Calculated properties

When BaPb4Te5 [Immm] is calculated with DFT (r2SCAN), the cell volume is 735.6 Å³ and the number of formula units Z is 2.
We ran r2SCAN+rVV10 on monoclinic copper molybdenum sulfide Cu2Mo2S5 [P2_1, monoclinic] and found that its unit-cell volume (36 atoms) is 644.8 Å³.
When MgTi7Al8 [I4/mmm] is calculated with DFT (r2SCAN), the volume of the conventional unit cell is 522.9 Å³, the number of atoms in the cell is 32 and the volume per atom is 16.34 Å³.
When orthorhombic Fe-Ni-Pd compound FeNiPd4 [Cmmm, orthorhombic] is calculated with DFT (r2SCAN), the conventional cell volume is 166.2 Å³, the number of formula units Z is 2 and the volume per atom is 13.85 Å³.
When monoclinic Ru-Ni compound RuNi [C2/m, monoclinic] is calculated with DFT (PBEsol), the cell volume V (Z = 4) is 95.42 Å³.
When hexagonal yttrium copper boride YCu3B2 [P6/mmm, hexagonal] is calculated with DFT (PBEsol), the cell volume (6 atoms) is 70.27 Å³ and the volume per atom is 11.71 Å³.
When CdHg2SnTe4 [I-4] is calculated with DFT (PBEsol), the unit-cell volume (Z = 2) is 591.0 Å³.
When tetragonal magnesium indium nitride MgInN [P4/nmm, tetragonal] is calculated with rev-vdW-DF2, the conventional cell volume (6 atoms) is 95.91 Å³ and the volume per atom is 15.99 Å³.
When monoclinic calcium cobalt oxide CaCo2O4 [P2_1/m, monoclinic] is calculated with DFT (r2SCAN), the unit cell volume is 149.1 Å³ and the number of atoms in the cell is 14.
We ran r2SCAN+D4 on cubic aluminum indium nitride Al3InN4 [P-43m, cubic] and found that its cell volume V is 91.76 Å³ and its number of atoms in the cell is 8.
We ran PET-MAD-S 1.6 (machine-learned potential) on rhombohedral SnCd4Se2Te3 [R3m, rhombohedral] and found that its unit cell volume (hexagonal axes, Z = 3) is 801.6 Å³ and its volume per atom is 26.72 Å³.
We ran r2SCAN+U on triclinic copper nickel fluoride CuNiF6 [P-1, triclinic] and found that its unit-cell volume (Z = 1) is 86.08 Å³ and its volume per atom is 10.76 Å³.